Task: estimate the r²SCAN with HSE06 band edges result for Cl on S's site in Na6MgS4 in P63mc (site 6c at 0.19 0.81 0.6).
Answer: transition level ε(+/0) measured from the VBM 3.49 eV and transition level ε(+/0) measured down from the CBM 0.07 eV

Q: What does r²SCAN with HSE06 band edges give for Te_i in Zn2Te3O8 in C2/c (remark: further charges may be stable)?
A: The transition level ε(4+/2+) measured from the VBM is 1.64 eV, the transition level ε(4+/2+) measured down from the CBM is 3.11 eV, the transition level ε(2+/0) measured from the VBM is 2.23 eV, the transition level ε(2+/0) measured down from the CBM is 2.52 eV, the transition level ε(0/-) measured from the VBM is 3.10 eV and the transition level ε(0/-) measured down from the CBM is 1.65 eV.

Q: What does HSE give for F_O in rhombohedral BiAlO3 in R3c (remark: further charges may be stable)?
A: The transition level ε(+/0) measured from the VBM is 4.14 eV and the transition level ε(+/0) measured down from the CBM is 0.00 eV.

Q: What does r²SCAN+rVV10 with HSE06 band edges give for Te_Cd in Cd3Te2Se in Cc (on the 4a site, fractional coordinates 0.0, 0.24, 0.52)?
A: The transition level ε(2+/+) measured from the VBM is 0.13 eV, the transition level ε(2+/+) measured down from the CBM is 1.34 eV, the transition level ε(+/0) measured from the VBM is 0.63 eV, the transition level ε(+/0) measured down from the CBM is 0.84 eV, the transition level ε(0/-) measured from the VBM is 1.28 eV and the transition level ε(0/-) measured down from the CBM is 0.18 eV.